DFT results

formula & method & shortest nearest-neighbor distance across the interface [Å] & interface dipole barrier [eV] \\
\hline
film of TiSe$_2$(0001) on Cu$_2$O(111) & r²SCAN+rVV10 & 2.37 & 0.52 \\
film of Zr$_3$Al$_3$C$_5$(0001) on CdTe(111)B & r²SCAN+rVV10 & 2.60 & -2.66 \\
film of Co$_2$Si(001) on Rh$_2$S$_3$(010) & r²SCAN+rVV10 & 2.03 & -1.02 \\
film of PdHg(110) on CuInSe$_2$(110) & r²SCAN+rVV10 & 2.62 & -0.19 \\